Formula  Space group  Functional  Remark  Result
zirconium titanate  P2₁/m, monoclinic  CHGNet 0.3.0 (machine-learned potential)  doubtful: the cell's symmetry or starting geometry may have kept it from a lower structure  unit-cell volume (12 atoms) 146.6 Å³
Cd2Hg3ZnSe3Te3  Cm  SevenNet-l3i5 (machine-learned potential)  -  volume of the conventional unit cell (24 atoms) 775.8 Å³
Ir₂TaMg  Fm-3m, cubic  rSCAN  -  unit cell volume (Z = 4) 248.1 Å³
NaPCO  R3m, rhombohedral  LDA  -  volume of the unit cell (hexagonal axes, 12 atoms) 222.0 Å³; volume per atom 18.50 Å³
Re₂MoAs₇  Fmm2, orthorhombic  r2SCAN+rVV10  -  cell volume 1350 Å³; number of formula units Z 8; volume per atom 16.87 Å³
gold(I) iodide  F-43m, cubic  N12  -  volume of the conventional unit cell 267.4 Å³; number of atoms in the cell 8
Ag2AlGaSSe3  P1  LDA  -  cell volume (8 atoms) 180.7 Å³; volume per atom 22.59 Å³
ScSbSe₃  P2₁/m, monoclinic  WC  -  unit-cell volume 264.3 Å³; number of atoms in the cell 10; volume per atom 26.43 Å³
Ti3Mo2Ni  P4/mmm  PET-OMat-S (machine-learned potential)  -  cell volume (Z = 1) 90.66 Å³
PbPtO3  R-3  r2SCAN  -  unit-cell volume (hexagonal axes, Z = 6) 496.8 Å³
Sc3CuC4  Immm  PBE  -  cell volume V 185.0 Å³; number of formula units Z 2
Al₃GaMg₂O₈  R3m, rhombohedral  SevenNet-l3i5 (machine-learned potential)  -  volume of the conventional unit cell (hexagonal axes) 416.1 Å³; number of formula units Z 3; volume per atom 9.907 Å³